r2SCAN gives monoclinic Hf2 N6 Sr5 [#12] a calculated minimum direct energy gap of 1.86 eV.

HSE06 gives monoclinic Fe2 O4 Ti1 [#15] a maximum absolute local magnetic moment on Fe (atomic-sphere integration) of 3.45 μ_B. As measured, Fe2 O4 Ti1 (phase not stated) has an ordered moment of 4.2 μB (for Fe, 4.2 K).

MACE-MPA-0 (machine-learned potential) predicts that TiVMoCo [F-43m] (remark: without LO-TO splitting) has a top zone-centre optical mode of 215 cm^-1.

r2SCAN with HSE06's shift predicts that amorphous Ge₄₉Sb₇Se₂₂Te₂₂ (remark: a learned potential made the glass; this method failed a lab check: Tauc gap, between like materials) has a calculated Tauc optical gap of 0.605 eV.

r2SCAN gives tetragonal In5 Mg1 Sn4 [#123] an E_f of 0.09 eV/atom.

r2SCAN+rVV10 with HSE06 band edges gives the rhombohedral ScAlCO(011̄2)/hexagonal GaN(101̄0) interface a hole barrier from ScAlCO into GaN of 2.37 eV and an electron barrier from GaN into ScAlCO of 0.338 eV.

HSE06 predicts that cubic Cu4 Nb1 Zn1 [#216] (using the MgNbCu₄ cell parameters) (remark: without LO-TO splitting) has a top zone-centre optical mode of 323 cm^-1.

CCSD(T) embedded in RPA+ gives sodium diffusing interstitially in zircon-type HfSiO₄ (singly positive) (remark: this method missed its lab check) a diffusion barrier along [0 0 1] of 0.17 eV.